Crystal; Space group; Method; Result
Al3PAsSb; Cm; PBEsol; "unit cell volume (Z = 2) 286.5 Å³; volume per atom 23.88 Å³"
D019 SnV3; -; LDA; "unit cell volume 117.5 Å³; number of formula units Z 2; volume per atom 14.69 Å³"
As2Ni4V; P42/mnm; r²SCAN; "unit-cell volume (14 atoms) 178.2 Å³; volume per atom 12.73 Å³"
AlB4N3P2; Fmm2; r2SCAN+rVV10; "unit-cell volume 529.5 Å³; number of atoms in the cell 40"
strontium aluminum niobate; Fm-3m; r²SCAN; "conventional cell volume 472.0 Å³; number of formula units Z 4"
PbZn3TeSSe2; Cm; PBEsol+D3; "unit cell volume 389.3 Å³; number of atoms in the cell 16; volume per atom 24.33 Å³"
rock-salt scandium monosulphide; Fm-3m; PBEsol; unit cell volume (8 atoms) 136.3 Å³
S3Se3Sn2Ti; P3m1; r2SCAN+D3(BJ); "unit-cell volume 208.9 Å³; number of formula units Z 1"
CsGaTe2; Ama2; PBEsol; "unit-cell volume 714.0 Å³; number of formula units Z 4; volume per atom 44.63 Å³"
LiRuGaSn; F-43m; r2SCAN+rVV10; "volume of the unit cell 243.7 Å³; number of atoms in the cell 16"
lanthanum orthotantalate; P2/c; r²SCAN; "cell volume 165.7 Å³; number of formula units Z 2"
Cd2Ga2O5; R3m; r2SCAN+D3(BJ); "unit cell volume (hexagonal axes, 27 atoms) 334.9 Å³; volume per atom 12.40 Å³"
AsRu6Ti5; Immm; r²SCAN; "conventional cell volume 340.9 Å³; number of formula units Z 2"
BeKP; P63/mmc; LDA; cell volume (6 atoms) 117.8 Å³
In2RbSe2Tl; P-1; WC; cell volume V (12 atoms) 369.8 Å³
CaGa4Pd2Si2Sr; C2; HSE06; "volume of the unit cell 378.1 Å³; number of formula units Z 2"
Hg3Se4Zn; Amm2; PET-MAD-S 1.6 (machine-learned potential); unit cell volume (16 atoms) 445.7 Å³
Li8VO6; R-3; PBE; "unit cell volume (hexagonal axes) 381.0 Å³; number of atoms in the cell 45; volume per atom 8.466 Å³"
InGaAlP3; Cm; PET-OMat-S (machine-learned potential); conventional cell volume (Z = 2) 270.7 Å³
CdFIn3O5; I212121; r2SCAN+rVV10; "unit cell volume 1069 Å³; number of formula units Z 8; volume per atom 13.36 Å³"
CCa4I2S; C2/m; PBE; "unit-cell volume 432.6 Å³; number of atoms in the cell 16; volume per atom 27.04 Å³"
C15 ScIr2; Fd-3m; CHGNet 0.3.0 (machine-learned potential); "unit-cell volume 408.6 Å³; number of atoms in the cell 24"
Cd5SeTe4; I-4m2; PBEsol; "conventional cell volume 657.7 Å³; number of atoms in the cell 20"
Ag3AuCu; C2/c; MACE-MPA-0 (machine-learned potential); "conventional cell volume 338.4 Å³; number of formula units Z 4"